DFT results

| Crystal | Space group | Method | Result |
|---|---|---|---|
| Pb7MgS8 | C2/m, No. 12 | PET-OMAD-S (machine-learned potential) | unit cell volume 791.1 Å³; number of atoms in the cell 32 |
| matlockite-type barium hydride chloride | - | optB88-vdW | unit cell volume 139.5 Å³; number of atoms in the cell 6; volume per atom 23.26 Å³ |